DFT results

formula; space group; theory; ΔE_f [eV atom⁻¹]; experiment
LiMgSbO4; Imma, no. 74; r2SCAN meta-GGA; -2.2; -
β-Mg3As2; P-3m1; DFT (PBEsol); -0.6; Mg3As2 (phase not stated): formation enthalpy -88.8 kcal/mol (298 K)
CsSn intermetallic; C2/c, no. 15; r2SCAN meta-GGA; -0.4; -
strontium europium selenide (SrEuSe2); I41/amd, no. 141; r2SCAN meta-GGA; -2.3; -
Na2MnOF4; P4/m, no. 83; r2SCAN+U; -2.6; -
CuFe2O2F4; P21/c; r2SCAN+rVV10; -2.0; -
CaSO4; I41/amd, no. 141; HSE06 hybrid DFT; -2.3; CaSO4 (anhydrite, Cmcm): formation enthalpy -342.4 kcal/mol (298 K)
cesium lutetium cadmium sulfide (CsLuCdS3); R3m, no. 160; r2SCAN meta-GGA; -1.6; -